Formula, Space group, Functional, Result
RbY₆C₂Br₁₂, "P-1, triclinic", r2SCAN+rVV10, mean atoms-in-molecules (AIM) basin volume for Rb 31.9 Å³; mean atoms-in-molecules (AIM) basin volume for Y 15.2 Å³; mean atoms-in-molecules (AIM) basin volume for C 15.3 Å³; mean atoms-in-molecules (AIM) basin volume for Br 38.0 Å³
NdNi2Al3, P6/mmm, r²SCAN, mean atoms-in-molecules (AIM) basin volume for Nd 19.4 Å³; mean atoms-in-molecules (AIM) basin volume for Ni 21.0 Å³; mean atoms-in-molecules (AIM) basin volume for Al 12.2 Å³
HfZnGa₆, "P4/mmm, tetragonal", r²SCAN, mean atoms-in-molecules (AIM) basin volume for Hf 15.4 Å³; mean atoms-in-molecules (AIM) basin volume for Zn 14.3 Å³; mean atoms-in-molecules (AIM) basin volume for Ga 17.4 Å³
Sr₂PdPt, "Fm-3m, cubic", r²SCAN, mean atoms-in-molecules (AIM) basin volume for Sr 18.2 Å³; mean atoms-in-molecules (AIM) basin volume for Pd 29.2 Å³; mean atoms-in-molecules (AIM) basin volume for Pt 33.5 Å³
PdCuP, F-43m, r²SCAN, mean atoms-in-molecules (AIM) basin volume for Pd 16.9 Å³; mean atoms-in-molecules (AIM) basin volume for Cu 11.7 Å³; mean atoms-in-molecules (AIM) basin volume for P 15.0 Å³
Li₄TiTcO₆, "C2, monoclinic", r²SCAN, mean atoms-in-molecules (AIM) basin volume for Li 2.9 Å³; mean atoms-in-molecules (AIM) basin volume for Ti 6.7 Å³; mean atoms-in-molecules (AIM) basin volume for Tc 10.4 Å³; mean atoms-in-molecules (AIM) basin volume for O 13.2 Å³
C₁₄H₁₇NO₂S₃, "P-1, triclinic", r2SCAN+rVV10, mean atoms-in-molecules (AIM) basin volume for C 9.5 Å³; mean atoms-in-molecules (AIM) basin volume for H 6.6 Å³; mean atoms-in-molecules (AIM) basin volume for O 17.3 Å³; mean atoms-in-molecules (AIM) basin volume for N 11.2 Å³; mean atoms-in-molecules (AIM) basin volume for S 20.7 Å³
Hf₂CoRhBi₂, "Pm, monoclinic", r²SCAN, mean atoms-in-molecules (AIM) basin volume for Hf 15.5 Å³; mean atoms-in-molecules (AIM) basin volume for Co 16.8 Å³; mean atoms-in-molecules (AIM) basin volume for Rh 21.9 Å³; mean atoms-in-molecules (AIM) basin volume for Bi 26.8 Å³
Y₄As₃P, "Cmmm, orthorhombic", r²SCAN, mean atoms-in-molecules (AIM) basin volume for Y 15.4 Å³; mean atoms-in-molecules (AIM) basin volume for As 33.4 Å³; mean atoms-in-molecules (AIM) basin volume for P 32.1 Å³
Hg3Se2S, Cc, r2SCAN+rVV10, mean atoms-in-molecules (AIM) basin volume for Hg 26.6 Å³; mean atoms-in-molecules (AIM) basin volume for Se 30.4 Å³; mean atoms-in-molecules (AIM) basin volume for S 26.4 Å³
Y₃ZrO₆, "R-3, rhombohedral", r²SCAN, mean atoms-in-molecules (AIM) basin volume for Y 13.3 Å³; mean atoms-in-molecules (AIM) basin volume for Zr 14.0 Å³; mean atoms-in-molecules (AIM) basin volume for O 15.2 Å³
Tl₃Nd₂TbTe₆, "C2/m, monoclinic", r2SCAN+rVV10, mean atoms-in-molecules (AIM) basin volume for Tl 32.1 Å³; mean atoms-in-molecules (AIM) basin volume for Nd 21.5 Å³; mean atoms-in-molecules (AIM) basin volume for Tb 18.6 Å³; mean atoms-in-molecules (AIM) basin volume for Te 44.3 Å³
Na₂AcPuO₆, "P2₁/c, monoclinic", r2SCAN+U, mean atoms-in-molecules (AIM) basin volume for Na 8.6 Å³; mean atoms-in-molecules (AIM) basin volume for Ac 22.6 Å³; mean atoms-in-molecules (AIM) basin volume for Pu 13.0 Å³; mean atoms-in-molecules (AIM) basin volume for O 16.0 Å³
Y₂AuGa₃, "P3m1, trigonal", r²SCAN, mean atoms-in-molecules (AIM) basin volume for Y 15.9 Å³; mean atoms-in-molecules (AIM) basin volume for Au 27.4 Å³; mean atoms-in-molecules (AIM) basin volume for Ga 21.7 Å³
SrTi2Nb2O6, P4/mmm, r2SCAN+U, mean atoms-in-molecules (AIM) basin volume for Sr 16.5 Å³; mean atoms-in-molecules (AIM) basin volume for Ti 8.1 Å³; mean atoms-in-molecules (AIM) basin volume for Nb 13.9 Å³; mean atoms-in-molecules (AIM) basin volume for O 12.3 Å³
BaRuIrB₂, "I-4m2, tetragonal", r²SCAN, mean atoms-in-molecules (AIM) basin volume for Ba 26.9 Å³; mean atoms-in-molecules (AIM) basin volume for Ru 18.2 Å³; mean atoms-in-molecules (AIM) basin volume for Ir 20.9 Å³; mean atoms-in-molecules (AIM) basin volume for B 12.0 Å³